When an Amm2 BaTiO3(100)/I4/mmm OsAl2(001) heterostructure is calculated with r2SCAN+rVV10 with HSE06 band edges, the valence offset (film less substrate) is -2.91 eV and the conduction offset (film less substrate) is -0.43 eV. We ran r2SCAN+rVV10 with dielectric-dependent hybrid r2SCAN band edges on F-43m ZnSe(110) on I-42d CdSnP2(110) (remark: not checked against measurements) and found that its valence offset (film less substrate) is -0.67 eV and its conduction offset (film less substrate) is 0.79 eV. When a F-43m ZnSe(110)/Pnma Sb2Se3(101) heterostructure, lattice match 2 is calculated with r2SCAN+rVV10 with HSE06 band edges, the valence offset (film less substrate) is 0.266 eV and the conduction offset (film less substrate) is 1.27 eV. We ran r2SCAN+rVV10 with HSE06 band edges on a P-3m1 SnSe2(0001)/P2_1/c La2SiO5(010) heterostructure and found that its valence offset (film less substrate) is 0.57 eV and its conduction offset (film less substrate) is -4.40 eV. When an I-42d MgGeP2(001)/P-4m2 InGaAs2(001) [zincblende (100)] heterostructure is calculated with HSE (remark: not checked against measurements), the valence offset (film less substrate) is -0.73 eV and the conduction offset (film less substrate) is 0.76 eV. When an I-42d ZnSnP2(110)/F-43m AlP(110) heterostructure is calculated with HSE (remark: not checked against measurements), the valence offset (film less substrate) is 0.71 eV and the conduction offset (film less substrate) is 0.17 eV. We ran r2SCAN+rVV10 with HSE06 band edges on I-42d CuGaSe2(110) on F-43m YNiSb(110) and found that its valence offset (film less substrate) is -0.59 eV and its conduction offset (film less substrate) is 0.38 eV. When a F-43m AlSb(100)/F-43m InAs(100) heterostructure, lattice match 3 is calculated with r2SCAN+rVV10, the valence offset (film less substrate) is 0.24 eV. Experiment gives the interface of AlSb with InAs a valence band offset of 0.13 eV (in size). We ran r2SCAN+rVV10 with HSE06 band edges on a Pnma K2SO4(010)/Pm-3m BaZrO3(110) heterostructure and found that its valence offset (film less substrate) is -1.22 eV and its conduction offset (film less substrate) is 1.68 eV. When a F-43m BAs(111)B/R-3m KTbS2(0001) heterostructure, lattice match 2 is calculated with r2SCAN+rVV10 with HSE06 band edges (remark: 4f levels left out), the valence offset (film less substrate) is 0.0628 eV and the conduction offset (film less substrate) is -1.32 eV. We ran r2SCAN+rVV10 with HSE06 band edges on a P-3m1 Sm2O2S(01-11)/R-3m LaCuO2(01-12) heterostructure (remark: 4f levels left out) and found that its valence offset (film less substrate) is 0.211 eV and its conduction offset (film less substrate) is 0.327 eV. When a C222_1 Y3TaO7(100)/R-3m CaCN2(01-12) heterostructure is calculated with r2SCAN+rVV10 with HSE06 band edges, the valence offset (film less substrate) is -0.983 eV and the conduction offset (film less substrate) is -0.772 eV.